Computed values

| compound | symmetry | system | method | remark | result |
|---|---|---|---|---|---|
| V2CrFe | Fm-3m | (331) surface, no spin | DFT (PBEsol) | - | surface energy σ 3.6 J/m² |
| Ca4MgSi2N6 | Fddd | substitutional C impurity at the N site (C_N), on the 16f position with (x, y, z) = (0.12, 0.49, 0.12) | r²SCAN with HSE06 band edges | further charges may be stable | ZPL position for electron capture by a center of charge 0 2.35 eV; average phonon energy for electron capture in charge state 0 68 meV |